formula, space group, theory, result
CrRh4, I4/m, DFT (PBEsol), cell volume V 131.7 Å³; number of formula units Z 2
Tb11CdAuGe11O42, P-3m1, r2SCAN meta-GGA, volume of the unit cell 746.5 Å³; number of atoms in the cell 66
KSc2Zr2C3F2, R-3m, r²SCAN+rVV10, "unit-cell volume (hexagonal axes, Z = 3) 414.0 Å³"
SrW6O18, P6/mmm, PET-MAD-S 1.6 (machine-learned potential), unit cell volume 359.7 Å³; number of atoms in the cell 25
SnGe2Sb, Imma, r²SCAN+rVV10, unit cell volume 920.3 Å³; number of atoms in the cell 32
Sr3AuN, Pm-3m, TM, conventional cell volume (5 atoms) 136.9 Å³
HfRh6In5, Cmmm, r2SCAN meta-GGA, unit cell volume 396.7 Å³; number of atoms in the cell 24; volume per atom 16.53 Å³
K2MgSiS4, I-42m, r²SCAN+D3(BJ)-ATM+SOC, unit-cell volume (16 atoms) 366.9 Å³